Simulation summary

[r²SCAN] monoclinic Y6C3S2 in C2/m: formation energy relative to the convex hull = 0.0 meV atom⁻¹, cohesion energy = 6.10 eV per atom, D(E_F) = 0.31 per eV per atom, band value of the electronic specific heat coefficient = 8.0 mJ/(mol K²), density = 4.69 g/cm³
[r²SCAN] tetragonal Sr2CoN2 in I4/mmm: vibrational entropy S_vib at T = 50 K = 11.0 J/(mol K), vibrational entropy S_vib at T = 100 K = 42.5 J/(mol K), vibrational entropy S_vib at T = 200 K = 98.5 J/(mol K), vibrational entropy S_vib at T = 298 K = 139.0 J/(mol K), vibrational entropy S_vib at T = 600 K = 218.5 J/(mol K), vibrational entropy S_vib at T = 1000 K = 280.5 J/(mol K)
[r²SCAN+rVV10] Ba6AsTe2Cl3 in C2/m: formation energy relative to the convex hull = 18 meV atom⁻¹, cohesion energy = 4.23 eV per atom, D(E_F) = 0.36 per eV per atom, band value of the electronic specific heat coefficient = 10.3 mJ/(mol K²), density = 4.80 g/cm³, formation energy with SOC = -2.119 eV per atom
[r²SCAN+rVV10] Au5Si2Te7 in C2: formation energy relative to the convex hull = 95 meV atom⁻¹, cohesion energy = 3.29 eV per atom, D(E_F) = 0.32 per eV per atom, band value of the electronic specific heat coefficient = 10.5 mJ/(mol K²), density = 7.91 g/cm³, formation energy with SOC = 0.025 eV per atom
[PBEsol+DMFT] cubic Cr6PdPtN2 in Fm-3m, +4.5% shear deformation between [001] and [110]: electronic specific-heat coefficient γ = 75.87 mJ/(mol K²)
[r²SCAN] tetragonal CaIr2Sb2 in P4/nmm: formation energy relative to the convex hull = 78 meV atom⁻¹, cohesion energy = 4.82 eV per atom, D(E_F) = 0.40 per eV per atom, band value of the electronic specific heat coefficient = 4.75 mJ/(mol K²), density = 10.43 g/cm³, formation energy with SOC = -0.518 eV per atom
[PBEsol+DMFT] cubic titanium trialuminide (TiAl3): electronic specific-heat coefficient γ = 5.792 mJ/(mol K²)
[r²SCAN] tetragonal SrAg2Sn2 in P4/nmm: formation energy relative to the convex hull = 21 meV atom⁻¹, cohesion energy = 3.17 eV per atom, D(E_F) = 0.39 per eV per atom, band value of the electronic specific heat coefficient = 4.65 mJ/(mol K²), density = 7.04 g/cm³, formation energy with SOC = -0.360 eV per atom
[PBEsol] tetragonal bismuth copper oxytelluride (BiCuOTe) in P4/nmm: lowest zone-centre optic mode frequency (negative when imaginary) = 49.90 cm-1, directionally averaged linear coefficient of thermal expansion (CTE) at 300 K = 19.90 ppm/°C, overall Grueneisen parameter (T = 300 K) = 2.230, isobaric heat capacity C_p at T = 300 K = 97.72 J/(mol K), S(298.15 K) = 159.32 J/(mol K)
[r²SCAN] hexagonal ordered Ba0.5Sr0.5Pd2Si in P-6m2: formation energy relative to the convex hull = 66 meV atom⁻¹, cohesion energy = 4.42 eV per atom, D(E_F) = 0.49 per eV per atom, band value of the electronic specific heat coefficient = 4.64 mJ/(mol K²), density = 6.71 g/cm³
[r²SCAN] cubic ordered CoSi0.75Ge1.25 in P-43m: directionally averaged linear coefficient of thermal expansion (CTE) at 300 K = 11.82 ppm/°C, overall Grueneisen parameter (T = 300 K) = 1.929, isobaric heat capacity C_p at T = 300 K = 70.26 J/(mol K), S(298.15 K) = 82.59 J/(mol K)
[r²SCAN+rVV10] monoclinic sodium tetrahydroxoborate (NaB(OH)4) in P21/c: heat capacity at constant volume (50 K) = 17 J/(mol K), heat capacity at constant volume (100 K) = 46 J/(mol K), heat capacity at constant volume (200 K) = 89 J/(mol K), heat capacity at constant volume (298 K) = 121 J/(mol K), heat capacity at constant volume (600 K) = 176 J/(mol K), heat capacity at constant volume (1000 K) = 205 J/(mol K)